hybrid DFT (HSE06) run on tetragonal Ta5V in P4/mmm finished: cell volume V (Z = 1) = 104.1 Å³, volume per atom = 17.36 Å³
DFT (r2SCAN) run on MnO2 in Fd-3m (remark: not the ground state) finished: cell volume V (Z = 16) = 520.8 Å³
r²SCAN+D3(BJ) run on triclinic C3H5NSe2 in P-1 finished: cell volume V = 281.8 Å³, number of formula units Z = 2
DFT (r2SCAN) run on demartinite (KSF) finished: cell volume V = 247.9 Å³, number of atoms in the cell = 18, volume per atom = 13.77 Å³